Computed values

Sc2CrAl3 in P63/mmc, No. 194 | r2SCAN | (ρλ)_max (worst transport axis): 44.0 ×10⁻¹⁶ Ω m² | spin polarization of the current: -37 %
KCu4Se3 in P4/mmm, No. 123 | r2SCAN | (ρλ)_max (worst transport axis): 111 ×10⁻¹⁶ Ω m²
Ti4Mo3Ga in Pmmm | r2SCAN | (ρλ)_max (worst transport axis): 21.8 ×10⁻¹⁶ Ω m²
Hf2Mn2Ga in P4/mbm, No. 127 | r2SCAN | (ρλ)_max (worst transport axis): 19.6 ×10⁻¹⁶ Ω m² | spin polarization of the current: 50 %
Zr2RhGa8 in P4/mmm | r2SCAN | (ρλ)_max (worst transport axis): 26.0 ×10⁻¹⁶ Ω m²
Sb4As3Se in Pm | r²SCAN+rVV10 | (ρλ)_max (worst transport axis): 35.1 ×10⁻¹⁶ Ω m²
ScZrAl in P4/nmm, No. 129 | r2SCAN | (ρλ)_max (worst transport axis): 59.3 ×10⁻¹⁶ Ω m² | spin polarization of the current: -5 %
Y2ScP3 in I4/mmm, No. 139 | r2SCAN | (ρλ)_max (worst transport axis): 88.2 ×10⁻¹⁶ Ω m²